DFT results

Calculations on olivine-type magnesium thioaluminate with diffusion Monte Carlo on cohesion (with LDA's fixed nodes, against r2SCAN) yield a diffusion Monte Carlo correction to the cohesive energy of -0.02 eV atom⁻¹.
With diffusion Monte Carlo on cohesion (with LDA's fixed nodes, against r2SCAN), we obtain for SrAl2As2O7 (space group R32) a diffusion Monte Carlo correction to the cohesive energy of 0.00 eV atom⁻¹.
Calculations on CaAlO(AsO₄) (space group C2/c) with diffusion Monte Carlo on cohesion (with LDA's fixed nodes, against r2SCAN+rVV10) yield a diffusion Monte Carlo correction to the cohesive energy of -0.13 eV atom⁻¹.
With diffusion Monte Carlo on cohesion (with LDA's fixed nodes, against r2SCAN), we obtain for calcite-type aluminum orthoborate a diffusion Monte Carlo correction to the cohesive energy of 0.01 eV atom⁻¹.
Calculations on MgAl₁₀O₁₆ (space group Cm) with diffusion Monte Carlo on cohesion (with LDA's fixed nodes, against r2SCAN) yield a diffusion Monte Carlo correction to the cohesive energy of 0.03 eV atom⁻¹.